Calculated properties

Crystal & Space group & System & measured & Method & Remark & Result \\
\hline
Pd₂AuTe₆ & #162 & +2.4% biaxial strain in (0001), no Poisson relaxation & - & PBEsol & - & density of states within about 0.2 eV of the Fermi level 0.535 states/eV per atom; energy relative to the unstrained cell 15.12 meV/atom; mean in-plane stress, positive in tension 3.917 GPa \\
ZnPbBi₂ & #122 & using the ZnSnBi₂ cell parameters & - & r2SCAN & - & lowest optical phonon at the zone centre (negative if imaginary) 17.66 cm⁻¹ \\
amorphous Hf52Ti26Zr22 oxide & - & - & - & r2SCAN+rVV10 & a learned potential made the glass & Cahill-Pohl minimum thermal conductivity at 300 K 0.99 W/(m K); Cahill-Pohl minimum thermal conductivity at high temperature 1.1 W/(m K); longitudinal speed of sound 5.21 km/s; transverse speed of sound 2.69 km/s \\
La₂IrAg & #62 & - & - & r2SCAN & - & interband ε2 (3 eV) 13; interband ε2 (5 eV) 7.6 \\
ScCoPtGa & F-43m & (110) surface, 4.3 Å film & - & PBEsol+DMFT & - & largest lasting moment of a d shell in the paramagnet 0.251 μB; largest instantaneous moment of a d shell 1.437 μB; mass enhancement of the quasiparticles 1.306 \\
SrCaLa2S4 & P2/m & - & - & r2SCAN+rVV10 & - & nearest neighbours (Ca–S) 2.88 Å; nearest neighbours (La–S) 2.92 Å; nearest neighbours (Sr–S) 2.94 Å \\
BaSr₂CaZn & #123 & - & - & r2SCAN & - & quadrupole coupling size (Ca) 3.28 MHz; highest NQR line (Ca) 0.703 MHz \\
BaNi₂Ge₂ & #62 & - & - & r2SCAN & - & quadrupole coupling size (Ni) 9.90 MHz; highest NQR line (Ni) 5.54 MHz; field gradient Vzz (Ge) 10.5 ×10²¹ V/m²; field gradient's asymmetry (Ge) 0.61; quadrupole coupling size (Ge) 49.8 MHz; highest NQR line (Ge) 8.04 MHz \\
Ca₃PtSn₃Ge₂ & #189 & - & - & r2SCAN & - & resistivity times mean free path along worst axis 31.2 ×10⁻¹⁶ Ω m² \\
Zn₂InTaN₄ & #31 & - & - & r2SCAN & - & gap slope with pressure 22.3 meV/GPa; theoretical gap slope with log volume -3.51 eV; theoretical least direct gap slope with log volume -4.47 eV; hydrostatic bulk modulus 157 GPa \\
BaN₂ & #15 & - & - & r2SCAN & - & energy above hull 0.0 meV/atom; cohesive energy 4.55 eV/atom; density 4.93 g/cm³ \\
BaPdScS₃ & #63 & - & - & r2SCAN & - & field gradient Vzz (Ba) 5.12 ×10²¹ V/m²; field gradient's asymmetry (Ba) 0.49; quadrupole coupling size (Ba) 29.2 MHz; highest NQR line (Ba) 15.2 MHz; field gradient Vzz (Sc) 1.17 ×10²¹ V/m²; field gradient's asymmetry (Sc) 0.15 \\
TlHgPF₆ & #8 & - & - & r2SCAN shifted to the HSE06 gap+SOC & - & refractive index at long wavelengths 1.89; electronic permittivity 3.59; refractive index at 589 nm 2.00; birefringence at long wavelengths 0.290; birefringence at 589 nm 0.411; onset of direct absorption at 1 per μm 3.36 eV \\
BiMnTeO₆ & #14 & - & - & r2SCAN+U & - & theoretical least direct gap 1.62 eV; theoretical band gap with spin-orbit coupling 1.51 eV \\
β2-Na₂UF₆ & - & - & density 5.74 g/cm³ (β2, hexagonal, X-ray diffraction) & r2SCAN+U & - & shear modulus 21.3 GPa; Young's modulus 57.0 GPa; Poisson ratio 0.34; density 5.79 g/cm³; hydrostatic bulk modulus 58.4 GPa; universal anisotropy index 1.5 \\
Ca₃Zr₂TiN₆ & #12 & - & - & TASK & - & theoretical smallest direct gap 1.826 eV \\
Bi₂NiTiO₆ & #146 & - & - & r2SCAN+U & - & electron mass (in the ab plane) 1.6 m_e; electron mass (along c) 0.80 m_e \\
NdScO3 & Pnma & - & - & r2SCAN & - & vibrational free energy (50 K) 60 meV/atom; vibrational free energy (100 K) 59 meV/atom; vibrational free energy (200 K) 49 meV/atom; vibrational free energy (298 K) 32 meV/atom; vibrational free energy (600 K) -58 meV/atom; vibrational free energy (1000 K) -234 meV/atom \\
CsMg2Cd2As3 & P4mm & - & - & PBEsol & - & bulk modulus 30 GPa \\
Hf2Te & C2/m & - & - & r2SCAN & - & density 11.15 g/cm³; energy above competing phases 18 meV/atom; cohesive energy 5.56 eV/atom; states at Fermi level 0.59 per eV per atom \\
MgAl₂GeN₄ & #82 & - & - & PBEsol & without LO-TO splitting & highest zone-center phonon 714 cm-1 \\
NiRh3Ir & P-1 & - & - & r2SCAN & - & sizes of spin moments (with spin-orbit coupling, Ni) 0.77 μB; net spin moment (with spin-orbit coupling) 1.50 μB per formula unit \\
Sr6CaMg & I4/mmm & - & - & r2SCAN & - & volume 50.0 Å³/atom \\
YMg15 & P-6m2 & - & - & r2SCAN & - & reflectance (450 nm) 82 %; reflectance (550 nm) 83 %; reflectance (633 nm) 84 %; reflectance (650 nm) 85 % \\